DFT results

| Crystal | Symmetry | Case | Method | Remark | Result | measured |
|---|---|---|---|---|---|---|
| Cs₂H₃AsSeO₈ | #2 | - | r2SCAN shifted to the HSE06 gap | - | long-wavelength index of refraction 1.58; high-frequency dielectric constant 2.49; refractive index at 589 nm 1.59; long-wavelength Δn 0.042; Δn(589 nm) 0.044; Abbe coefficient 60 | - |
| LiPuHfS4 | Imma | - | DFT (r2SCAN) | - | effective density of states in the valence band at 300 K 7.7e+19 per cm³; VB1–VB2 splitting in the spin channel of the VBM 0.00 eV; E_VBM − E_VBM(opposite spin) 1.82 eV | - |
| wurtzite InAs | - | - | r2SCAN+rVV10 shifted to the HSE06 gap | - | ordinary refractive index at 589 nm 3.62; nc(589 nm) 3.59 | InAs (F-43m): refractive index = 3.51 (300 K, infrared); InAs (phase not stated): refractive index = 3.42 (below the gap) |
| RuTl₂Cl₂Br₄ (110) surface | #12 | 22.6 Å film | hybrid DFT (HSE06) | doubtful: this k-mesh is coarse for a metal | surface ionization energy 6.73 eV | - |
| Nb₃Bi₂S₆ | #193 | - | DFT (r2SCAN) | - | plasma energy 2.53 eV; rms electron group velocity at EF 4.07 ×10⁵ m/s; bulk resistivity × electron mean free path 33.7 ×10⁻¹⁶ Ω m²; smallest intraband plasma frequency 2.43 eV; maximum plasma frequency 2.58 eV; ρ × λ (best axis) 28.6 ×10⁻¹⁶ Ω m² | - |
| TaLiO₃ | #62 | - | DFT (r2SCAN) | - | mean Bader basin volume V_Bader of Li 2.8 Å3; mean Bader basin volume V_Bader of Ta 9.5 Å3; mean Bader basin volume V_Bader of O 12.8 Å3 | - |
| SnInPt₂Ca | #129 | - | DFT (r2SCAN) | - | N(EF) with SOC 0.51 per eV per atom | - |
| W₃Sr₂O₈ | #12 | -3.6% biaxial strain in the (010) plane, other dimensions held | DFT (r2SCAN) | doubtful | ΔE vs. the undeformed cell 45.26 meV per atom | - |